{"formula": "LaBi3", "sg": "Pm-3m", "xc": "r²SCAN+rVV10", "permittivity at 633 nm (ε1)": -18, "permittivity at 633 nm (ε2)": 28}
{"formula": "SiTe", "sg": "P-3m1", "xc": "r²SCAN+rVV10", "permittivity at 633 nm (ε1)": 25, "permittivity at 633 nm (ε2)": 36}
{"formula": "Hf2PdCu3Al2", "sg": "P3m1", "xc": "DFT-r2SCAN", "permittivity at 633 nm (ε1)": 6.5, "permittivity at 633 nm (ε2)": 19}
{"formula": "Sc8GaS4", "sg": "I4/m", "xc": "DFT-r2SCAN", "permittivity at 633 nm (ε1)": -0.01, "permittivity at 633 nm (ε2)": 13}
{"formula": "Ti5MoRh4", "sg": "P4/mmm", "xc": "DFT-r2SCAN", "permittivity at 633 nm (ε1)": 0.81, "permittivity at 633 nm (ε2)": 22}
{"formula": "RhPtZnAl", "sg": "F-43m", "xc": "DFT-r2SCAN", "permittivity at 633 nm (ε1)": -1.9, "permittivity at 633 nm (ε2)": 15}
{"formula": "ScZn2Sn2", "sg": "Cmcm", "xc": "DFT-r2SCAN", "permittivity at 633 nm (ε1)": -2.4, "permittivity at 633 nm (ε2)": 33}
{"formula": "AgZn2MnS4", "sg": "I-42m", "xc": "DFT-r2SCAN", "permittivity at 633 nm (ε1)": 3.5, "permittivity at 633 nm (ε2)": 0.59}